YPd<sub>2</sub>Bi (Pmmn) by r²SCAN → imaginary part of the dielectric constant due to interband transitions at 0.5 eV 37, imaginary part of the dielectric constant due to interband transitions at 0.75 eV 39, imaginary part of the dielectric constant due to interband transitions at 1 eV 36, imaginary part of the dielectric constant due to interband transitions at 1.25 eV 36, imaginary part of the dielectric constant due to interband transitions at 1.5 eV 32, imaginary part of the dielectric constant due to interband transitions at 2 eV 17